DFT results

When Zr2O(PO4)2 (I4/m) is calculated with r2SCAN, the density is 2.39 g/cm³, the energy above competing phases is 84 meV/atom and the cohesive energy is 6.37 eV/atom.
We ran PBEsol on L10 NiCu and found that its mean Fermi velocity is 2.811 10⁵ m/s, its Drude plasma energy (mean over directions) is 5.848 eV, its Drude plasma energy (in the basal plane) is 6.101 eV, its Drude plasma energy (along c) is 5.306 eV, its resistivity times mean free path, ρλ (mean over directions) is 6.521 10⁻¹⁶ Ω m² and its resistivity times mean free path, ρλ (in the basal plane) is 5.816 10⁻¹⁶ Ω m².
When PdTe2 (P-3m1) (-0.8% biaxial strain in the (0001) plane) is calculated with SevenNet-0 (machine-learned potential), the lowest optical phonon at the zone centre (negative if imaginary) is 59.94 cm⁻¹.
When alpha-Ga4GeO8 is calculated with PBE+D3, the calculated smallest direct gap is 2.240 eV.
We ran rSCAN on B2PSb (P-4m2) and found that its calculated smallest direct gap is 0.800 eV.
We ran PBE on a (001)-oriented surface of tungsten molybdenum silicide W2MoSi6 (C222) (slab thickness = 13.2 Å) (remark: doubtful: it includes the strain energy of another functional's geometry) and found that its surface energy is 2.03 J/m2.
When CsAsI4 (Cmcm) is calculated with PBE, the volume is 48.5 Å³/atom.
We ran r2SCAN+rVV10 on CsCuBr3 (I4/mcm) and found that its density is 4.91 g/cm³, its cohesive energy is 2.99 eV/atom and its states at Fermi level is 0.156 per eV per atom.